Crystal; Space group; Functional; Remark; Result
AlInSe2; P1; r²SCAN+D4; -; "unit cell volume 107.7 Å³; number of formula units Z 1"
Cu2ZnCl4; P-42m; PET-OMat-S+D3(BJ) (machine-learned potential); -; "cell volume 145.5 Å³; number of atoms in the cell 7"
tungsten molybdenum selenide (WMo₃Se₈); P6̄m2; GFN1-xTB (tight binding); doubtful: it relaxed to a cell whose proportions differ from the given one's by over 8%; "unit-cell volume 236.9 Å³; number of formula units Z 1; volume per atom 19.74 Å³"
promethium aluminum silicide (PmAlSi); I4₁md; r2SCAN; -; unit-cell volume (Z = 4) 255.7 Å³
ilmenite-type MgSnO3; R-3; LDA+U; -; unit cell volume (hexagonal axes, 30 atoms) 337.2 Å³
NpSn2Cl8; C2/m; r²SCAN+rVV10; -; volume of the conventional unit cell (Z = 2) 638.0 Å³
niobium sulfide (Nb₃S₂); I4/mmm; r2SCAN; -; "conventional cell volume 181.4 Å³; number of atoms in the cell 10"
GaAlNSb; P3m1; PBE; -; "unit cell volume 145.4 Å³; number of atoms in the cell 8"
strontium nickel zinc antimonide (Sr₃NiZn₂Sb₄); P2₁/m; r2SCAN; -; "cell volume 579.6 Å³; number of atoms in the cell 20"
zirconium rhodium boride (Zr₂Rh₆B); Fm3̄m; HSE06; -; "cell volume 507.7 Å³; number of formula units Z 4; volume per atom 14.10 Å³"
lithium barium gallium germanide (Li₂BaGa₂Ge₂); R3̄m; r2SCAN; -; "volume of the conventional unit cell (hexagonal axes, 21 atoms) 431.1 Å³; volume per atom 20.53 Å³"
lead niobium molybdenum sulfide (Pb₂NbMoS₄); P6̄m2; vdW-DF3-opt2; -; "cell volume (8 atoms) 172.9 Å³; volume per atom 21.61 Å³"